SrCaMg$_{2}$F$_{8}$ [I-4] / HSE / high-frequency dielectric constant 2.01 / refractive index (RI) 1.42 / birefringence magnitude 0.004 / sub-bandgap reflectance 0.030 / electronic polarizability volume 9.59 Å³ per formula unit
BaAg$_{2}$SiF$_{8}$ [P2/m] / r²SCAN / high-frequency dielectric constant 2.38 / ε$_{0}$ − ε$_{∞}$ 5.83 / refractive index (RI) 1.54 / birefringence magnitude 0.026 / sub-bandgap reflectance 0.046 / electronic polarizability volume 13.4 Å³ per formula unit
CrMoO3 [R-3] / HSE / high-frequency dielectric constant 6.75 / refractive index (RI) 2.60 / birefringence magnitude 0.127 / sub-bandgap reflectance 0.197 / electronic polarizability volume 8.47 Å³ per formula unit
TlDyTe$_{2}$ [R-3m] / HSE / high-frequency dielectric constant 8.72 / refractive index (RI) 2.95 / birefringence magnitude 0.099 / sub-bandgap reflectance 0.244 / electronic polarizability volume 23.3 Å³ per formula unit
ZnNiP$_{4}$O$_{12}$ [C2/c] / r²SCAN+U and HSE06 / high-frequency dielectric constant 2.67 / ε$_{0}$ − ε$_{∞}$ 3.47 / refractive index (RI) 1.63 / birefringence magnitude 0.018 / sub-bandgap reflectance 0.058 / electronic polarizability volume 17.9 Å³ per formula unit
PrSbO4 [P21/c] / HSE / high-frequency dielectric constant 3.95 / refractive index (RI) 1.99 / birefringence magnitude 0.057 / sub-bandgap reflectance 0.109 / electronic polarizability volume 9.61 Å³ per formula unit
monoclinic BIT / r²SCAN / high-frequency dielectric constant 6.25 / ε$_{0}$ − ε$_{∞}$ 77.6 / refractive index (RI) 2.50 / birefringence magnitude 0.099 / sub-bandgap reflectance 0.184 / electronic polarizability volume 37.2 Å³ per formula unit [expt.: Bi4Ti3O12 (phase not stated): refractive index 2.6725 (at 589 nm)]
Ba$_{2}$MnTe$_{3}$ [Pnma] / HSE / high-frequency dielectric constant 6.07 / refractive index (RI) 2.46 / birefringence magnitude 0.020 / sub-bandgap reflectance 0.179 / electronic polarizability volume 32.7 Å³ per formula unit